We ran rev-vdW-DF2 on monoclinic Li2ZrO3 (space group C2/c) and found that its cell volume (Z = 4) is 243.6 Å³.
We ran r2SCAN+rVV10 on NpCe₂K₃Se₆ (space group C2/m) and found that its unit cell volume (24 atoms) is 740.2 Å³.
When TiMgLu₂O₆ (space group Pmc2₁) is calculated with r2SCANh, the unit cell volume (Z = 6) is 726.6 Å³.
When PtMnCl₆ (space group R3̄) is calculated with r2SCAN, the volume of the unit cell (hexagonal axes, Z = 3) is 529.9 Å³ and the volume per atom is 22.08 Å³.
When TiYGe (space group I4/mmm) is calculated with r2SCAN, the unit cell volume (Z = 4) is 254.2 Å³.
We ran HSE06 on AuAgNi₂ (space group P2/m) (remark: doubtful: the cell isn't fully relaxed) and found that its volume of the conventional unit cell is 59.71 Å³ and its number of formula units Z is 1.
When Pt₃Ni₁₂Cr (space group P4/mmm) is calculated with r2SCAN, the unit cell volume is 187.5 Å³ and the number of atoms in the cell is 16.
We ran PBE on AlGaN₂ (space group Pmn2₁) and found that its conventional cell volume is 91.39 Å³, its number of formula units Z is 2 and its volume per atom is 11.42 Å³.
We ran HSE06 on Ce2O2Se (space group P-3m1) and found that its volume of the conventional unit cell is 99.72 Å³ and its number of formula units Z is 1.
When TaSr₂TlO₆ (space group C2/m) is calculated with r2SCANh, the unit cell volume (Z = 2) is 278.2 Å³.
We ran r2SCAN+U+rVV10 on FeNaI₄ (space group I4̄) and found that its unit cell volume is 509.6 Å³ and its number of formula units Z is 2.
We ran r2SCAN+rVV10 on orthorhombic antimony(III) selenide and found that its volume of the conventional unit cell is 555.4 Å³ and its number of formula units Z is 4.
When CrTaO₄ (chromium(III) tantalate) (space group Cmmm) is calculated with r2SCAN+U, the cell volume V (Z = 2) is 130.3 Å³ and the volume per atom is 10.86 Å³.
We ran PBEsol on Cr₄V₃ (space group R3m) and found that its unit cell volume (hexagonal axes) is 247.8 Å³ and its number of atoms in the cell is 21.
We ran r2SCAN on PtSrSi₃ (space group I4mm) and found that its cell volume (10 atoms) is 185.0 Å³.
When LiLuNiGe (space group F-43m) is calculated with PBEsol, the cell volume V (16 atoms) is 231.2 Å³ and the volume per atom is 14.45 Å³.